Simulation summary

compound; space group; theory; index of refraction n at a wavelength of 589 nm accounting for electron-hole attraction
Al6 B1 Ga1 N8; P-4m2; HSE06+BSE; 2.243